First-principles data

When rhombohedral CuInAl3GaO8 in R3m is calculated with DFT-PBEsol, the cell volume V (hexagonal axes, 42 atoms) is 426.7 Å³ and the volume per atom is 10.16 Å³.
When rhombohedral GaN in R-3m is calculated with PET-OMat-S (machine-learned potential), the cell volume V (hexagonal axes) is 148.1 Å³ and the number of atoms in the cell is 12.
When AgAl5 in C2/m is calculated with EAM (force field), the cell volume V is 200.1 Å³ and the number of formula units Z is 2.
We ran DFT (r2SCAN) on BAsO3 in R3 and found that its cell volume V (hexagonal axes, 45 atoms) is 1432 Å³ and its volume per atom is 31.83 Å³.
When triclinic Sn5Si6Ge in P1 is calculated with MACE-MPA-0 (machine-learned potential), the cell volume V (Z = 1) is 281.3 Å³.
When xilingolite (Pb3Bi2S6) is calculated with r²SCAN+rVV10, the cell volume V (Z = 4) is 1152 Å³.
When theta-CuGa2 in P4/mmm is calculated with PET-OMat-S (machine-learned potential), the cell volume V is 47.42 Å³ and the number of atoms in the cell is 3.
When trigonal AgCuAl2 in P3m1 is calculated with DFT-PBEsol, the cell volume V is 59.89 Å³ and the number of formula units Z is 1.
When trigonal TlMgSbBr6 in P-31c is calculated with DFT-PBEsol, the cell volume V (18 atoms) is 610.4 Å³.
We ran DFT-PBEsol on monoclinic OsO2 in C2/m and found that its cell volume V is 312.3 Å³ and its number of formula units Z is 10.
When monoclinic HfTaWSn in Pm is calculated with PET-OMat-S (machine-learned potential), the cell volume V is 156.9 Å³, the number of atoms in the cell is 8 and the volume per atom is 19.61 Å³.
We ran DFT (r2SCAN) on body-centered cubic Ag and found that its cell volume V is 35.03 Å³, its number of atoms in the cell is 2 and its volume per atom is 17.52 Å³.
When tetragonal BaLi2O2 in I41/amd is calculated with WC, the cell volume V (20 atoms) is 315.1 Å³.
When cubic C in Fd-3m is calculated with PBE+D4, the cell volume V is 45.22 Å³, the number of atoms in the cell is 8 and the volume per atom is 5.652 Å³.
We ran r²SCAN+U on monoclinic Cu3MgFe2O8 in C2/m and found that its cell volume V is 409.6 Å³, its number of atoms in the cell is 28 and its volume per atom is 14.63 Å³.
We ran hybrid DFT (HSE06) on triclinic Cs2In2(Te4O10)(TeO3)2 in P-1 and found that its cell volume V is 491.9 Å³, its number of formula units Z is 1 and its volume per atom is 18.92 Å³.